Simulation summary

formula & symmetry & functional & remark & result \\
\hline
FeHf$_{2}$Rh & No. 123 & r²SCAN & - & E_above_hull 14 meV per atom; cohesive energy 6.27 eV per atom; Fermi-level density of states 0.52 per eV per atom; bare Sommerfeld coefficient 4.88 mJ/(mol K²); crystallographic density D$_{x}$ 13.02 g/cm³; formation energy E$_{f}$ calculated with spin–orbit coupling (SOC) -0.567 eV per atom \\
non-crystalline Co$_{0.54}$Fe$_{0.31}$Hf$_{0.15}$ & - & r²SCAN & a learned potential made the glass; some cells are partly ordered & S$_{vib}$(300 K) 3.80 k_B per atom; phonon zero-point energy 34.1 meV per atom \\
ordered Cd$_{0.5}$Zn$_{0.5}$O & No. 156 & r²SCAN & - & S$_{vib}$ at 50 K 6.6 J/(mol K); S$_{vib}$ at 100 K 17.8 J/(mol K); S$_{vib}$ at 200 K 37.0 J/(mol K); S$_{vib}$ at 298 K 52.2 J/(mol K); S$_{vib}$ at 600 K 83.6 J/(mol K); S$_{vib}$ at 1000 K 108.4 J/(mol K) \\
CuInLiY & No. 216 & r²SCAN & - & E_above_hull 0.0 meV per atom; cohesive energy 3.43 eV per atom; Fermi-level density of states 0.16 per eV per atom; bare Sommerfeld coefficient 1.52 mJ/(mol K²); crystallographic density D$_{x}$ 6.19 g/cm³ \\